Simulation summary

## iron titanium oxide (Fe2TiO5) (P-1)
HSE06, on the structure from r²SCAN+U results
clamped-ion dielectric permittivity ε(∞): 5.86

## rubidium lithium bromide (RbLiBr2) (Cmcm)
r²SCAN and r²SCAN+rVV10 results
remark: has imaginary modes
clamped-ion dielectric permittivity ε(∞): 2.64
index of refraction (n): 1.62
birefringence δ: 0.002
below-gap reflectance: 0.057
αe: 10.3 Å³ per formula unit
maximum polar LO phonon wavenumber: 372 cm^-1

## WOI3 (P42/mnm)
HSE results
clamped-ion dielectric permittivity ε(∞): 7.59
index of refraction (n): 2.75
birefringence δ: 0.526
below-gap reflectance: 0.218
αe: 25.0 Å³ per formula unit

## BeSiAsP (Cc)
r²SCAN results
clamped-ion dielectric permittivity ε(∞): 9.19
ionic dielectric constant: 1.08
index of refraction (n): 3.03
birefringence δ: 0.048
below-gap reflectance: 0.254
αe: 12.4 Å³ per formula unit

## zinc bromide (ZnBr2) (I41/acd)
HSE results
clamped-ion dielectric permittivity ε(∞): 3.35
index of refraction (n): 1.83
birefringence δ: 0.018
below-gap reflectance: 0.086
αe: 8.97 Å³ per formula unit
experiment: refractive index 1.818 (at 589 nm)

## Zn4P6N12Te (I-43m)
r²SCAN results
clamped-ion dielectric permittivity ε(∞): 4.44
ionic dielectric constant: 3.93
index of refraction (n): 2.11
birefringence δ: 0.000
below-gap reflectance: 0.127
αe: 36.4 Å³ per formula unit

## wurtzite-kesterite Cu2ZnSiS4
r²SCAN results
clamped-ion dielectric permittivity ε(∞): 6.74
ionic dielectric constant: 2.01
index of refraction (n): 2.60
birefringence δ: 0.052
below-gap reflectance: 0.197
αe: 22.5 Å³ per formula unit

## LiNb3O8 (P21/c)
GGA-PBE results
clamped-ion dielectric permittivity ε(∞): 5.50

## Bi(HSeO3)(SeO3) (Cc)
HSE results
clamped-ion dielectric permittivity ε(∞): 3.62
index of refraction (n): 1.90
birefringence δ: 0.183
below-gap reflectance: 0.097
αe: 15.7 Å³ per formula unit

## magnesium cadmium zinc oxide (Mg14CdZnO16) (Pmmm)
r²SCAN results
clamped-ion dielectric permittivity ε(∞): 3.24
ionic dielectric constant: 8.42
index of refraction (n): 1.80
birefringence δ: 0.018
below-gap reflectance: 0.082
αe: 31.5 Å³ per formula unit

## C2H6BaN8O4 (C2/c)
r²SCAN and r²SCAN+rVV10 results
clamped-ion dielectric permittivity ε(∞): 2.75
ionic dielectric constant: 3.05
index of refraction (n): 1.66
birefringence δ: 0.217
below-gap reflectance: 0.061
αe: 18.3 Å³ per formula unit

## VSiO(PO4)2 (P4/ncc)
HSE results
clamped-ion dielectric permittivity ε(∞): 2.76
index of refraction (n): 1.66
birefringence δ: 0.023
below-gap reflectance: 0.062
αe: 13.7 Å³ per formula unit